Calculated properties

1. NiAs-type titanium monoarsenide(10-10) surface, top layer As, then 2 Ti: DFT (r2SCAN) work function 4.7 eV
2. TiTa2Nb2 (C2/m), (100) surface, 6.7 Å film: HISS work function 3.8 eV
3. alpha-ZnP2 (P43212), (101) surface, ending in ZnP over P: DFT (r2SCAN) work function 5.2 eV
4. tetragonal CaNiSb$_{2}$(100) surface (P4/nmm, #129), 6.5 Å slab: mBEEF work function 3.9 eV
5. cubic RaB$_{6}$(111) surface (Pm-3m, #221): r2SCAN+rVV10 work function 3.6 eV
6. cubic Lu$_{2}$Ta$_{2}$O$_{7}$(111) surface (Fd-3m, #227), top layer 3 O, then LuTa$_{3}$: DFT (r2SCAN) work function 3.4 eV
7. monoclinic W$_{4}$CoB$_{4}$(31-1) surface (C2/m, #12), spin-unpolarized: DFT (r2SCAN) work function 4.8 eV
8. tetragonal MgZr$_{2}$Ti(101) surface (P4/mmm, #123), top layer a half-occupied layer of Ti, then Zr: DFT (r2SCAN) work function 3.6 eV
9. tetragonal ThCr$_{2}$Ge$_{2}$(103) surface (I4/mmm, #139), top layer Cr, then Ge: DFT (r2SCAN) work function 3.9 eV
10. orthorhombic HfCoAl$_{2}$(112) surface (Cmcm, #63), spin-unpolarized: DFT (r2SCAN) work function 4.4 eV
11. Heusler Co$_{2}$FeSi(210) surface: DFT (r2SCAN) work function 4.5 eV
12. orthorhombic Cs$_{2}$NiPo$_{2}$(010) surface (Immm, #71), 12.6 Å slab: vdW-DF-C09 work function 2.9 eV